Calculated properties

| compound | space group | method | result |
|---|---|---|---|
| Cu6NBr3 | Fm-3m | PBE+D4 | unit cell volume (40 atoms) 674.3 Å³ |
| gallium phosphide | - | GGA-PBE | unit cell volume 167.1 Å³; number of formula units Z 4; volume per atom 20.89 Å³ |
| Zr6N | P-31m | SCAN | unit cell volume 144.1 Å³; number of atoms in the cell 7 |
| LiNiScWO6 | R3 | HSE | unit cell volume (hexagonal axes) 317.7 Å³; number of atoms in the cell 30; volume per atom 10.59 Å³ |
| AsH4Br | P4/nmm | PET-MAD-S 1.6+D3(BJ) (machine-learned potential) | unit cell volume (12 atoms) 172.0 Å³; volume per atom 14.33 Å³ |
| Sr2Au6Al3 | R-3c | r²SCAN | unit cell volume (hexagonal axes, 66 atoms) 1358 Å³ |
| HfTiCSi | Pmn2_1 | GGA-PBEsol | unit cell volume (Z = 2) 107.8 Å³ |
| RhCuAl4 | P4/mmm | SevenNet-l3i5 (machine-learned potential) | unit cell volume (Z = 1) 101.7 Å³ |
| Mg6RhPt5 | Cmmm | PET-MAD-S 1.6 (machine-learned potential) | unit cell volume (24 atoms) 367.0 Å³; volume per atom 15.29 Å³ |
| Mn2Co4SiAs | P4/mmm | r²SCAN | unit cell volume 90.32 Å³; number of atoms in the cell 8; volume per atom 11.29 Å³ |
| tin tungstate | I4_1md | SevenNet-l3i5 (machine-learned potential) | unit cell volume 300.0 Å³; number of formula units Z 4; volume per atom 12.50 Å³ |
| HoNiPb5 | P21/m | r²SCAN | unit cell volume (14 atoms) 374.1 Å³ |